First-principles data

Formula; Symmetry; System; Functional; Remark; Thermoelectric power at 300 K and a carrier density of 1e+18 cm⁻³ [μV K⁻¹]; Thermoelectric power at 300 K and a carrier density of 1e+19 cm⁻³ [μV K⁻¹]; Thermoelectric power at 300 K and a carrier density of 1e+20 cm⁻³ [μV K⁻¹]; Thermoelectric power at 300 K and a carrier density of 1e+21 cm⁻³ [μV K⁻¹]
ZrMo2O8; C2/c; electrons; HSE06 + SOC; -; -571; -375; -191; -69
Sb2S3; C2/m; electrons; HSE06 + SOC; -; -366; -194; -96; -22
neodymium aluminum oxide; R3̄c, #167; electrons; HSE06; -; -538; -341; -154; -36
PbZr₃O₈; I4̄2m, #121; holes; r2SCAN + SOC; -; 735; 537; 344; 181
Li₃IrH₆; Pnma, #62; holes; r2SCAN + SOC; The holes are so heavy that they may hop rather than move in bands, which the calculation assumes; 831; 633; 434; 232
alpha-TiNBr; Pmmn; electrons; HSE06 + SOC; -; -486; -288; -97; -10
Ag₂ZnGeTe₄; I4̄, #82; holes; r2SCAN + SOC; The undoped crystal's own electrons and holes change the coefficient by 10 μV/K or more up to 10¹⁹ per cm³ at 600 K and up to 10¹⁹ at 900 K, and the second set's often at heavier doping and lower temperature too. Those values, of which some even have their sign reversed, hang on the gap, and on giving electrons and holes the same relaxation time. r2SCAN usually makes a gap too narrow. HSE06 gives these bands a gap of 0.72 eV; 363; 198; 92; 31
Cs₃BP₂; C2/c, #15; holes; HSE06 + SOC; -; 719; 520; 323; 130
Ba2SmSbO6; Fm-3m; holes; HSE06; -; 750; 552; 355; 167
BaCaAs₂; P6̄m2, #187; holes; HSE06 + SOC; -; 433; 240; 89; 33
Ca2GeS4; Pnma; holes; r2SCAN + SOC; -; 669; 471; 275; 89
alpha-bismuth tetratitanate; -; holes; r2SCAN + SOC; -; 644; 445; 247; 67